DFT results

formula; symmetry; functional; result
hexagonal GaVTi; P6₃/mmc; GGA-PBEsol; "mass density 6.50 g/cm^3; decomposition energy ΔE_d (compound minus competing phases) 20 meV/atom; D(E_F) 0.51 per eV per atom"
orthorhombic SnV₇₂Ge₂₃N₂₄; Fmm2; r2SCAN meta-GGA; "mass density 6.77 g/cm^3; decomposition energy ΔE_d (compound minus competing phases) 20 meV/atom; E_coh 5.33 eV/atom; D(E_F) 0.59 per eV per atom"
YNi2F7; P21; r²SCAN+U; "mass density 4.83 g/cm^3; decomposition energy ΔE_d (compound minus competing phases) 17 meV/atom"
orthorhombic Mg₂AsN₃; Cmc2₁; r2SCAN meta-GGA; "mass density 3.83 g/cm^3; decomposition energy ΔE_d (compound minus competing phases) -139 meV/atom; E_coh 4.10 eV/atom"